Computed values

Q: What does r2SCAN give for a (10$\bar{4}$)-oriented Sc$_{6}$Se$_{2}$S surface [P2$_{1}$/c] (outermost layer Se, subsurface Sc)?
A: The average surface stress (f$_{xx}$ + f$_{yy}$)/2 (positive in tension) is 0.9 N/m.

Q: What does r2SCAN give for the (001) face of samsonite (Ag$_{4}$MnSb$_{2}$S$_{6}$) (outermost layer S, subsurface Sb)?
A: The average surface stress (f$_{xx}$ + f$_{yy}$)/2 (positive in tension) is 0.1 N/m.

Q: What does r2SCAN give for a (121)-oriented La$_{3}$Mg$_{4}$Zn$_{4}$ surface [Immm] (outermost layer Mg, subsurface Zn)?
A: The average surface stress (f$_{xx}$ + f$_{yy}$)/2 (positive in tension) is 0.7 N/m.

Q: What does r2SCAN give for a (001)-oriented Ti$_{5}$TaC$_{5}$ surface [C2/m] (outermost layer a half-occupied layer of Ti, subsurface TiC)?
A: The average surface stress (f$_{xx}$ + f$_{yy}$)/2 (positive in tension) is 0.8 N/m.

Q: What does r2SCAN give for a (110)-oriented α-moly disilicide surface [I4/mmm] (outermost layer MoSi$_{2}$, subsurface MoSi$_{2}$)?
A: The average surface stress (f$_{xx}$ + f$_{yy}$)/2 (positive in tension) is 2.3 N/m.

Task: estimate the r2SCAN+rVV10 result for the (101) surface of C3H4KN3OS3 [P-1] (ending in NS3 over C3H3N).
Answer: average surface stress (f$_{xx}$ + f$_{yy}$)/2 (positive in tension) 0.0 N/m

Q: What does r2SCAN give for a (010)-oriented Sc$_{5}$Al surface [Cmmm] (outermost layer Sc, subsurface Sc and ScAl)?
A: The average surface stress (f$_{xx}$ + f$_{yy}$)/2 (positive in tension) is 0.8 N/m.

Q: What does r2SCAN+rVV10 give for a (11$\bar{2}$0)-oriented ordered Mg$_{0.5}$Cd$_{0.5}$Te surface [P3m1] (outermost layer MgCdTe$_{2}$, subsurface MgCdTe$_{2}$)?
A: The average surface stress (f$_{xx}$ + f$_{yy}$)/2 (positive in tension) is 0.3 N/m.

Task: estimate the r2SCAN result for a (0001)-oriented LuIr$_{3}$B$_{2}$ surface [P6/mmm] (outermost layer a half-occupied layer of LuB$_{2}$, subsurface 3 Ir).
Answer: average surface stress (f$_{xx}$ + f$_{yy}$)/2 (positive in tension) -2.1 N/m

Q: What does r2SCAN+U give for the (10-1) surface of KMnF4·H2O [C2/c] (ending in H over HO)?
A: The average surface stress (f$_{xx}$ + f$_{yy}$)/2 (positive in tension) is 0.0 N/m.

Task: estimate the r2SCAN result for a (10$\bar{1}$1)-oriented TiVInC surface [P$\bar{3}$m1] (outermost layer a half-occupied layer of Ti, subsurface a half-occupied layer of C, In, V, a half-occupied layer of Ti and C).
Answer: average surface stress (f$_{xx}$ + f$_{yy}$)/2 (positive in tension) 1.5 N/m

Task: estimate the r2SCAN result for the (110) surface of LaIn3 [Pm-3m] (ending in half a plane of In over LaIn).
Answer: average surface stress (f$_{xx}$ + f$_{yy}$)/2 (positive in tension) 0.4 N/m